Calculated properties

Crystal, Symmetry, Theory, Remark, Total magnetization [μB per formula unit]
triclinic Cu2Zn3(AsO4)3, "P-1, no. 2", r2SCAN+U, the magnetic order is undecided, 1.0
Ni4Pt5Ag, P4/mmm, r²SCAN, -, 5.41
trigonal Li2CrO2, "P-3m1, no. 164", PBEsol, not the ground state, 2.86
orthorhombic CaCdH, "Cmcm, no. 63", r²SCAN, -, 0.00
orthorhombic Sr2HgUS5, "Cmc2_1, no. 36", r2SCAN+rVV10, -, 2.00
Sr2FeSbO6, C2/m, r2SCAN+rVV10, -, 0.00
monoclinic KNa3NiO3, "Cc, no. 9", PBE+U, another spin order may be lower, 2.0
orthorhombic Y4C5, "Pbam, no. 55", r²SCAN, -, 0.00
cubic Y2FeAlO6, "Fm-3m, no. 225", TPSS, another spin order may be lower, 1.0
triclinic CuNi2TeO6, "P1, no. 1", r2SCAN+U, -, 1.0
tetragonal Y2ZrGa2, "P4/mbm, no. 127", r²SCAN, -, 0.00
trigonal Ni2RuRh2, "P-3m1, no. 164", r²SCAN, -, 0.00